Computed values

Task: estimate the r2SCAN+U result for CsFe(HPO4)F2 (C222_1).
Answer: distance between the nearest hydrogen and oxygen atoms 1.00 Å, distance between the nearest phosphorus and oxygen atoms 1.53 Å, distance between the nearest hydrogen and fluorine atoms 1.54 Å, distance between the nearest iron and fluorine atoms 1.93 Å, distance between the nearest cesium and oxygen atoms 2.99 Å and distance between the nearest cesium and fluorine atoms 3.11 Å

Q: What does r2SCAN give for intermetallic Ca3PdAg2 (P4/mmm)?
A: The distance between the nearest calcium and palladium atoms is 3.07 Å and the distance between the nearest calcium and silver atoms is 3.17 Å.

Q: What does r2SCAN give for PbGaPuO5 (C2/c)?
A: The distance between the nearest gallium and oxygen atoms is 1.85 Å, the distance between the nearest plutonium and oxygen atoms is 2.10 Å and the distance between the nearest lead and oxygen atoms is 2.43 Å.

Task: estimate the r2SCAN result for SrRuVO6 (P3).
Answer: distance between the nearest vanadium and oxygen atoms 1.77 Å, distance between the nearest ruthenium and oxygen atoms 1.88 Å and distance between the nearest strontium and oxygen atoms 2.50 Å

Q: What does r2SCAN give for intermetallic Ta2Mo (I4/mmm)?
A: The distance between the nearest tantalum and molybdenum atoms is 2.77 Å.

Task: estimate the r2SCAN+rVV10 result for silver palladium bromide (Ag3PdBr7) (Cm).
Answer: distance between the nearest palladium and bromine atoms 2.47 Å and distance between the nearest silver and bromine atoms 2.61 Å

Task: estimate the r2SCAN result for monoclinic CuNb2O6 (P21/c).
Answer: distance between the nearest niobium and oxygen atoms 1.81 Å and distance between the nearest copper and oxygen atoms 1.92 Å

Q: What does r2SCAN give for intermetallic Sc4NiCu2Ga (R-3m)?
A: The distance between the nearest scandium and nickel atoms is 2.69 Å, the distance between the nearest scandium and copper atoms is 2.75 Å and the distance between the nearest scandium and gallium atoms is 2.85 Å.